Simulation summary

NaRhSi in Pnma, no. 62 / DFT-r2SCAN / volume of the conventional unit cell 195.2 Å³ / number of formula units Z 4
ordered YRe2Sn0.5Ge0.5C in Amm2, no. 38 / DFT-PBEsol / volume of the conventional unit cell (20 atoms) 332.8 Å³
LaIrGe in P63/mmc / DFT-PBEsol / volume of the conventional unit cell (Z = 2) 130.5 Å³ / volume per atom 21.75 Å³
Be8NiZn4 in I4/mmm, no. 139 / DFT-PBE / volume of the conventional unit cell (26 atoms) 273.5 Å³ / volume per atom 10.52 Å³
InB5As2Sb4 in P3m1, no. 156 / DFT-r2SCAN / volume of the conventional unit cell (12 atoms) 227.3 Å³ / volume per atom 18.94 Å³
HfRuN2 in P-6m2, no. 187 / DFT (LDA) / volume of the conventional unit cell 41.67 Å³ / number of formula units Z 1
ThRu2Si2 in I4/mmm / DFT-r2SCAN / volume of the conventional unit cell (Z = 2) 172.6 Å³ / volume per atom 17.26 Å³
Ca6PAsCl6 in P4/mmm, no. 123 / PET-OMAD-S (machine-learned potential) / volume of the conventional unit cell (Z = 1) 361.3 Å³ / volume per atom 25.81 Å³
Ir3Pt2Pd in P-1, no. 2 / DFT-r2SCAN / volume of the conventional unit cell (Z = 1) 87.86 Å³
ReMoS2Se2 in P3m1 / PBE+D3(BJ) / volume of the conventional unit cell 109.1 Å³ / number of formula units Z 1
Cd2InPO2 in I4/mmm, no. 139 / MACE-MPA-0 (machine-learned potential) / volume of the conventional unit cell 213.2 Å³ / number of formula units Z 2
Ta8Ag in I4/mmm, no. 139 / DFT-HSE06 / volume of the conventional unit cell (18 atoms) 324.4 Å³ / volume per atom 18.02 Å³